ordered Sn0.75Ge0.25O2 in No. 115, at a pressure of 10 GPa by DFT (PBEsol) => min. optical phonon freq. at Γ (imag. as negative) 41.31 cm⁻¹, relative permittivity εr (electronic contribution, averaged over directions) 4.032, directionally averaged long-wavelength refractive index 2.008, Δn (ne − no) 0.012
Cu3Au-type Pt3Mn(100) surface, top layer MnPt, then 2 Pt and, on the other side, top layer 2 Pt, then MnPt by r2SCAN meta-GGA => mean E_surf 2.15 J/m2, average isotropic surface stress (positive = tensile) 2.3 N/m
AlGaMgSe2Te2 in No. 5 by HSE06 hybrid DFT => computed energy band gap 2.42 eV
AgZr3 in No. 223 by HSE06 hybrid DFT (remark: doubtful: it includes the strain energy of another functional's geometry) => formation energy 0.02 eV per atom
Cs3Na2UCl9 in P-3m1 by r2SCAN+U => saturation magnetisation μ_0M_s 0.048 T
MoFeB in Pnma by r2SCAN meta-GGA => modulus of rigidity (G) 166 GPa, E-modulus 412 GPa, Poisson's ratio 0.24, density 8.57 g/cm^3, inverse volume compressibility 263 GPa, universal elastic anisotropy index 0.35
HfScBa2O6 in No. 225 by DFT-LDA => mean atomic volume 14.0 Å^3/atom
ZnCsSbSe3 in No. 11 by r2SCAN+rVV10 => magnitude of e²qQ/h at the Zn site 3.39 MHz, position of the highest-frequency peak in the zinc NQR spectrum 0.907 MHz, electric field gradient (EFG) Vzz at antimony nuclei -10.5 ×10²¹ V/m², asymmetry parameter of the electric field gradient at Sb 0.09, magnitude of e²qQ/h at the Sb site 138 MHz, position of the highest-frequency peak in the antimony NQR spectrum 41.3 MHz